Calculated properties

We ran DFT (r2SCAN) on TiVO4 (space group Pnc2) and found that its net moment is 1.00 μB/formula unit.
When HgAu3I3 (space group C2/m) is calculated with r2SCAN+rVV10, the total spin moment is 0.00 μB/formula unit.
When Sr3Nb2VO9 (space group P-3m1) is calculated with r2SCAN+U, the magnetic moment is 0.00 μB/formula unit.
We ran r2SCAN+U on NaCrO2 (space group P6_3/mmc) and found that its net magnetic moment per f.u. is 0.00 μB.
When wolframite-type MnMoO4 (space group P2/c) is calculated with B3LYP (remark: in its own antiferromagnetic order), the magnetic moment is 0.00 μB/formula unit.
When SrBiSbO6 (space group P312) is calculated with DFT (r2SCAN), the magnetic moment is 0.00 μB per formula unit.
When K6EuBr8 (space group Fm-3m) is calculated with r2SCAN+rVV10, the net moment per formula unit is 7.00 μB.
When Sr2RuZrO6 (space group I4/m) is calculated with DFT (PBE) (remark: another spin order may be lower), the total magnetic moment per formula unit is 2.0 μB.